DFT results

## BaFe2Ti2O8 [C2/m]
r2SCAN+U results
density ρ: 5.13 g/cm^3